1T-TiS2 [P-3m1] by HSE06 + SOC -> undoped Seebeck coefficient at 300 K in the density-of-states scattering model 881 μV K⁻¹, undoped Seebeck coefficient at 600 K in the density-of-states scattering model 434 μV K⁻¹, undoped Seebeck coefficient at 900 K in the density-of-states scattering model 287 μV K⁻¹
BaYCuTe3 [Cmcm] by HSE06 + SOC -> undoped Seebeck coefficient at 600 K in the density-of-states scattering model 77 μV K⁻¹, undoped Seebeck coefficient at 900 K in the density-of-states scattering model -45 μV K⁻¹
BaV2O6 [P-31m] by r²SCAN + SOC -> undoped Seebeck coefficient at 900 K in the density-of-states scattering model 680 μV K⁻¹
cadmium zinc telluride Cd2ZnTe3 [Cc] by HSE06 + SOC -> undoped Seebeck coefficient at 900 K in the density-of-states scattering model -818 μV K⁻¹